DFT results

[r2SCAN+rVV10 with dielectric-dependent hybrid r2SCAN band edges] F-43m InP(110) on F-43m CuBr(110) (remark: not checked against measurements): Ev(InP) - Ev(CuBr) = 0.42 eV, Ec(InP) - Ec(CuBr) = -0.72 eV
[HSE] wurtzite GaN (P63mc, no. 186), defect pair of F in an interstitial position and F in an interstitial position (remark: the host may rearrange around F_i–F_i(+2); a lower state of F_i–F_i(+2) may be missing; F_i can rearrange into a lower defect): Eb (isolated defects minus complex) for p-type limit, EF = Ev = 3.89 eV
[r²SCAN] Li4TaO5 (I4/m): saturation magnetic polarisation Js = 0.13 T, spin polarisation at the Fermi level = -100 %
[r2SCAN+rVV10] orthorhombic Cs3TaTe2S2 (Pnma, no. 62): ΔHf = -1.3 eV atom⁻¹
[GGA-PBEsol] tetragonal Sc2Co (I4/mcm, no. 140), lattice parameters set to Nb2Co values: softest optical mode frequency at q = 0 (negative if unstable) = 60.75 cm^-1
[r²SCAN] Mn2VO5 (Pnma): shear modulus G = 49 GPa, tensile modulus = 131 GPa
[r²SCAN] orthorhombic Y4NiIr3 (Pmmm, no. 47): bulk modulus = 125 GPa
[DD-RSH-CAM] Ca2Al2O5 (Ima2), O vacancy, site 8c at 0.01 0.75 0.24 (remark: further charges may be stable): ZPL energy for hole capture by the +1 charge state = 4.33 eV, reorganisation energy λ for hole capture by a centre of charge +1 = 1.57 eV, mean phonon energy ħω for hole capture at q = +1 = 69 meV, lower-bound Huang-Rhys factor for capture of a hole by the defect with charge +1 = 22.7, classical activation energy for non-radiative capture of a hole by the defect with charge +1 = 1.21 eV, emission peak energy for radiative hole capture in charge state +1 = 2.76 eV
[r2SCAN+rVV10] C19H14O2 (P-1): electron effective mass for density of states calculations = 2.2 m_0, effective density of states at the conduction band edge at room temperature = 8.1e+19 cm^-3, energy separation between the two lowest conduction bands = 0.18 eV, effective hole mass = 11 m_0, m*_DOS,h = 9.5 m_0, valence band effective density of states Nv at room temperature = 7.3e+20 cm^-3
[r²SCAN] ZnTe, diffusion of interstitial vanadium, zinc-blende, charge state +2, unpaired electrons: 3 (remark: The search reached its limit of time before it had tried every likely hop, so a lower path is likelier than usual; this method missed its lab check): 3D migration barrier = 1.41 eV
[r²SCAN] monoclinic BaY2Ge3O10 (P21/m, no. 11), T = 600 K: cubic anharmonic force as a percentage of the harmonic force at classical thermal displacements = 22, 4ph percentage of the scattering rate of heat-carrying modes = 17, wave-like tunneling share of κL in percent = 35
[r²SCAN] orthorhombic PdAu8Sn2 (Immm, no. 71): DOS at EF with SOC = 0.36 per eV per atom
[r2SCAN+rVV10 with HSE06 band edges] Pt(001)–CeO2(110) interface: Ec − EF at the interface = 1.07 eV
[rigid-ion Morse (force field)] tetragonal Mg5Zn2O7 (I4/mmm, no. 139), pressure: 10 GPa: volume per atom = 9 Å^3/atom
[r2SCAN+DMFT at 600 K with U = 6.6 eV, J = 0.4 eV and a fixed double counting] orthorhombic FeGaSn (Fddd, no. 70), u: 6.6, j: 0.4, double counting: fixed, bands: r2scan, kelvin: 600: relative DMFT spectral weight of the magnetic ions at the poorer gap edge (taken as 0 for no gap or a gap set by a wide band) = 0.00 %
[r²SCAN] IrAuZn2 (I4/mmm): interband ε2 at 0.5 eV = 15, interband ε2 at 0.75 eV = 21, interband ε2 at 1 eV = 20, interband ε2 at 1.25 eV = 20, interband ε2 at 1.5 eV = 20, interband ε2 at 2 eV = 16